Computed values

r²SCAN run on MnCu6Al (P-6m2) finished: net magnetic moment μ = 0.0 μB/atom
r²SCAN run on ZrPdPtZn (F-43m) finished: Zr 4d partial density of states at the Fermi level per eV per Zr atom = 0.85, Pd 4d partial density of states at the Fermi level per eV per Pd atom = 0.27, Pt 5d partial density of states at the Fermi level per eV per Pt atom = 0.33, Zn 3d partial density of states at the Fermi level per eV per Zn atom = 0.007
r²SCAN run on Rb2Sr(TeO3)2 (R-3m) finished: convex hull distance ΔE_hull = 22 meV/atom, cohesive energy (E_coh) = 4.08 eV per atom, theoretical density = 4.46 g cm⁻³, SOC-corrected formation energy = -1.805 eV per atom
r²SCAN run on ilmenite-type ZnGeO3 (R-3) finished: thermal expansion coefficient along the a axis at room temperature = 6.3 ppm/K, b-axis CTE at room temperature = 6.3 ppm/K, axial thermal expansivity αc at room temperature = 12.7 ppm/K
GGA-PBEsol run on Au2Ag6As (Immm) finished: lowest Γ-point phonon frequency excluding acoustic modes (imaginary reported as negative) = 45.38 cm-1
r²SCAN run on EuAg5 (P6/mmm) finished: T_lum (film thickness 10 nm) = 47 %, width of the photon-energy range with hyperbolic dispersion = 0.00 eV, average interband dielectric loss factor ε″ over the 800–2500 nm band = 27
r²SCAN run on scheelite SrWO4 (001) surface (I41/a) finished: valence band maximum below the vacuum level = 7.5 eV
r²SCAN+rVV10 run on film of trigonal tellurium (10-10) on tetragonal zinc germanium arsenide (100) finished: work of separation per unit area = 0.62 J/m², shortest film–substrate distance = 2.58 Å, interfacial dipole = -0.03 eV
HSE06 run on C7H4AsF7N4S3 (P-1) finished: theoretical bandgap energy = 2.4 eV
GW (G0W0 from PBEsol) run on post-perovskite CaSnO3, +2% uniaxial strain along [100] finished: theoretical smallest direct gap = 3.988 eV
r²SCAN run on Ba2GeTe2F2 (P-4m2) finished: bandgap (r2SCAN, SOC not included) = 0.82 eV
HSE06 run on MgLa2SiO6 (I4/m), +1.2% biaxial strain in the (001) plane finished: mean atomic volume = 11 A^3/atom